monoclinic BaV2O5(OH) (Pm) by r2SCAN+U => unit cell volume 134.7 Å³, number of atoms in the cell 10
monoclinic Ba4RhAsBrCl (P2/m) by optB86b-vdW => unit-cell volume (8 atoms) 279.3 Å³
monoclinic Sc5HfN5 (C2/m) by r2SCAN => volume of the conventional unit cell 275.4 Å³, number of atoms in the cell 22, volume per atom 12.52 Å³
LiPaP2 (Pbcn) by r2SCAN => volume of the conventional unit cell 331.4 Å³, number of formula units Z 4
CaMn2O8 (P-3m1) by HSE06+D3 (remark: doubtful: it relaxed to a cell whose proportions differ from the given one's by over 8%) => cell volume 177.1 Å³, number of formula units Z 1, volume per atom 16.10 Å³
monoclinic In6AlGa3P4As6 (Pm) by HSE06 => unit cell volume (20 atoms) 501.8 Å³, volume per atom 25.09 Å³
rock-salt LaSe (Fm-3m) by B3LYP => cell volume (8 atoms) 235.3 Å³, volume per atom 29.41 Å³
tetragonal NbCoPtSi2 (I-4m2) by PET-OMat-S (machine-learned potential) => unit-cell volume (10 atoms) 142.5 Å³, volume per atom 14.25 Å³
monoclinic Ta5Ge (P2/m) by HSE06 => volume of the unit cell 105.0 Å³, number of formula units Z 1
tetragonal HgSn4S2Te3 (I4/mmm) by PBEsol => unit cell volume (Z = 2) 557.5 Å³, volume per atom 27.88 Å³
Zn3STeSe (Cc) by r2SCAN => volume of the conventional unit cell 560.9 Å³, number of formula units Z 4
tetragonal YPd2In (I4/mmm) by r2SCAN => cell volume V 308.2 Å³, number of atoms in the cell 16
trigonal VBGe2 (P3m1) by PBEsol => unit cell volume (4 atoms) 58.88 Å³, volume per atom 14.72 Å³
RePS (Pmn21) by r2SCAN => unit cell volume (6 atoms) 91.38 Å³, volume per atom 15.23 Å³
rhombohedral BaGe(IO3)6 (R3) by r2SCAN => cell volume (hexagonal axes, Z = 3) 1217 Å³, volume per atom 15.60 Å³
Fe8Al3 (R-3m) by EAM (force field) => conventional cell volume (hexagonal axes, 33 atoms) 415.4 Å³, volume per atom 12.59 Å³
tetragonal Pd8Si3Ge (I4mm) by r2SCAN+SOC => unit-cell volume (24 atoms) 355.6 Å³
olivine-type Tm2ZnS4 by BLYP => volume of the conventional unit cell 686.6 Å³, number of formula units Z 4
monoclinic NiAlCrO4 (P2/c) by r2SCAN+U => volume of the conventional unit cell 272.4 Å³, number of atoms in the cell 28
rhombohedral Ru2Pt3 (R-3m) by PBEsol => unit cell volume (hexagonal axes, Z = 3) 215.3 Å³
monoclinic Li4MgCdCo2N4 (Pm) by HSE06 (remark: not the ground state) => unit cell volume 124.3 Å³, number of atoms in the cell 12
monoclinic Cu2Al2SeS3 (Pm) by optPBE-vdW => volume of the unit cell 197.9 Å³, number of formula units Z 1
monoclinic NaTlMgI4 (P2_1/m) by r2SCAN+rVV10 => unit-cell volume (Z = 2) 537.6 Å³
cubic WMoO6 (Fm-3m) by PW91 => unit-cell volume 449.8 Å³, number of atoms in the cell 32, volume per atom 14.06 Å³